DFT results

Calculations on triclinic Sc4In3GaO12 (P-1, no. 2) with DFT-r2SCAN (remark: doubtful) yield a harmonic mean of the directional hole effective masses of 1.886 m₀.
Calculations on monoclinic MgAg4Ga3 (C2/m, no. 12) with DFT-r2SCAN yield a ρλ figure of merit along the worst transport axis of 10.8 ×10⁻¹⁶ Ω m².
Calculations on triclinic AlGa4NP4 (P1, no. 1) ((001) biaxial strain, ε = -1.6%) with DFT-r2SCAN yield a harmonic mean of the directional hole effective masses of 0.365 m₀, a strain energy of 5.935 meV atom⁻¹ and a mean in-plane stress σ∥ (positive = tensile) of -3.309 GPa.
With r²SCAN+U, we obtain for monoclinic SrLaFeSnO6 (Pc, no. 7) (T = 600 K) a lattice component of thermal conductivity (κl) of 2.3 W/(m K), a lattice contribution to thermal conductivity in the isotopically pure limit of 2.3 W/(m K), a κL at 100 nm grain size of 1.9 W/(m K), a lattice thermal diffusivity of 0.75 mm²/s, a volumetric specific heat at constant volume of 3.06 MJ/(m³ K) and an anharmonic linewidth/frequency (heat-capacity-weighted, %) of 6.4.
Calculations on tetragonal Zr2AuAl (P4/mmm, no. 123) with DFT-r2SCAN yield a reflectivity (450 nm) of 48 %, a reflectivity (550 nm) of 55 %, a reflectivity (633 nm) of 56 % and a reflectivity (650 nm) of 55 %.
With DFT-r2SCAN, we obtain for tetragonal KAgSe (P4/nmm, no. 129) a bulk elastic modulus of 30 GPa.
Calculations on tetragonal La2EuSi2 (P4/mbm, no. 127) with DFT-r2SCAN yield an unscreened intraband plasma energy of 1.79 eV, a lowest-energy plasmon of 12.72 eV, a solar absorptance of an opaque sample of 51 %, a light transmittance τv of a 10 nm layer of 29 %, a hyperbolic bandwidth of 0.00 eV and an average interband contribution to Im(ε) in the 800–2500 nm range of 23.
Calculations on rhombohedral InSnSb2 (R-3m, no. 166) with OFR2 (remark: doubtful) yield a density of states within about 0.2 eV of the Fermi energy of 0.504 states/eV per atom.
With r²SCAN+rVV10, we obtain for monoclinic Cs3KCu2As2 (Pm, no. 6) a magnitude of CQ(Cu) of 50.6 MHz and a max. NQR freq. (Cu) of 25.3 MHz.
With DFT-HSE06, we obtain for triclinic BaMgZn2F8 (P-1, no. 2) a computed smallest direct band-gap energy Eg,dir of 7.24 eV and a computed electronic band gap Eg with SOC included of 6.81 eV.
Calculations on monoclinic Sc2Ir2Ga3 (C2/m, no. 12) with DFT-r2SCAN yield a PDOS(EF) of scandium 3d orbitals per eV per atom of Sc of 0.65, a PDOS(EF) of iridium 5d orbitals per eV per atom of Ir of 0.26, a PDOS(EF) of gallium 4s orbitals per eV per atom of Ga of 0.033 and a PDOS(EF) of gallium 4p orbitals per eV per atom of Ga of 0.31.
With r²SCAN+rVV10, we obtain for cubic antiperovskite Sr3AsN an enthalpy of formation of -1.11 eV/atom.